DFT results

When a (201)-oriented orthorhombic Bi2La4S9 surface [#62] (LaS termination above S and La, from the bulk band edges) is calculated with DFT-HSE06, the surface electron affinity χ is 4.34 eV.
We ran DFT-HSE06 on a (010)-oriented monoclinic As2O12S3 surface [#14] (O (out of AsO3) termination above SO (out of SO4), O (out of SO3), AsO2 (out of AsO3), a half-occupied layer of As2O2, O (out of AsO3), SO, SO2 (out of SO3), 3 O (out of SO4), SO4, SO3, SO, AsO2 (out of AsO3) and As2O2, from the bulk band edges) and found that its surface electron affinity χ is 3.03 eV.
We ran DFT-HSE06 on a (101)-oriented orthorhombic Gd2OSe2 surface [#62] (Se (out of GdSe2) termination above GdSe (out of GdSe2) and GdSe, from the bulk band edges) and found that its surface electron affinity χ is 3.86 eV.
When the (100) facet of orthorhombic GeSe2 (germanium diselenide) [#43] (a half-occupied layer of Ge termination above Se, from the bulk band edges) is calculated with DFT-HSE06, the surface electron affinity χ is 4.08 eV.
When a (20-1)-oriented monoclinic CoC2O4·2H2O surface (CoC2O4 termination above 2 H, from the bulk band edges) is calculated with DFT-HSE06, the surface electron affinity χ is 2.52 eV.
We ran r2SCAN+U on a (010)-oriented perovskite NdO3Ti surface (a half-occupied layer of NdO termination above O, from the bulk band edges) (remark: 4f levels left out) and found that its surface electron affinity χ is 1.30 eV.
When a (100)-oriented monoclinic AlMgO5P surface [#14] (Mg termination above O, from the bulk band edges) is calculated with DFT-r2SCAN, the surface electron affinity χ is 2.93 eV.
We ran DFT-HSE06 on a (001)-oriented orthorhombic BaLu2O4 surface [#62] (O termination above BaO, from the bulk band edges) and found that its surface electron affinity χ is 0.95 eV.
When the (01-18) surface of PbSnTe2 [R3m] (ending in Pb over Te, from the bulk band edges) is calculated with DFT-HSE06, the surface electron affinity χ is 3.53 eV.
We ran r2SCAN+D3(BJ) on a sheet of Pt3TeSe5 [R3] (2 layers) (remark: doubtful) and found that its surface electron affinity χ is 4.82 eV.
We ran HISS on a (010)-oriented orthorhombic ordered Mg0.5Cd0.5S surface [#26] (14.1 Å film) and found that its surface electron affinity χ is 3.60 eV.
We ran DFT-r2SCAN on a (001)-oriented monoclinic Li5NbO5 surface [#12] (a half-occupied layer of Li termination above Li and O, from the bulk band edges) and found that its surface electron affinity χ is 0.86 eV.
When a (100)-oriented orthorhombic ordered In0.2Al0.8P0.8As0.2 surface [#44] (7.9 Å film) is calculated with MS1, the surface electron affinity χ is 4.09 eV.
We ran DFT-HSE06 on the (010) facet of orthorhombic Ag2S (silver sulphide) [#63] (S termination above Ag, from the bulk band edges) and found that its surface electron affinity χ is 4.46 eV. Experiment gives Ag2S (P21/c) a surface electron affinity of 3.66 eV.
When a (10-10)-oriented tysonite lanthanum trifluoride surface [#165] (F termination above LaF, F and F, from the bulk band edges) is calculated with DFT-r2SCAN, the surface electron affinity χ is 1.05 eV.
We ran DFT-r2SCAN on the (100) surface of AgCuAl2S4 [I-42m] (10.6 Å film) and found that its surface electron affinity χ is 4.95 eV.